DFT results

When Tl2InNbTe4 (I-42m) is calculated with r2SCAN+rVV10, the cell volume V is 556.5 Å³ and the number of atoms in the cell is 16.
When Cu3Pt (Pm-3m) is calculated with OFR2, the cell volume V is 49.48 Å³ and the number of atoms in the cell is 4.
We ran r²SCAN on Ti8Pb (#139) and found that its cell volume V is 324.0 Å³ and its number of atoms in the cell is 18.
We ran r2SCAN+rVV10 on Cs2AgNbTe4 (Fddd) and found that its cell volume V is 2568 Å³ and its number of formula units Z is 8.
When α-Sr2VO4 is calculated with r2SCANh, the cell volume V (Z = 2) is 185.2 Å³.
We ran r2SCAN+U on LiNi2O4 (#74) and found that its cell volume V is 258.4 Å³ and its number of atoms in the cell is 28.
When InGaSb2 (#156) is calculated with PET-OMat-S (machine-learned potential), the cell volume V is 133.5 Å³, the number of formula units Z is 1 and the volume per atom is 33.37 Å³.
We ran PW91 on NaCl-type magnesium selenide and found that its cell volume V (Z = 4) is 169.9 Å³.
When SnGeSi4N8 (#6) is calculated with GFN1-xTB (tight binding), the cell volume V is 163.3 Å³ and the number of atoms in the cell is 14.
We ran r2SCAN+rVV10 on Mg2BiI (P3m1) and found that its cell volume V (Z = 1) is 127.1 Å³.
When Li2Tl2SiS4 (#21) is calculated with r²SCAN, the cell volume V is 403.9 Å³, the number of formula units Z is 2 and the volume per atom is 22.44 Å³.
We ran GGA-PBEsol on HfMoCSi (#160) and found that its cell volume V (hexagonal axes, 12 atoms) is 168.1 Å³.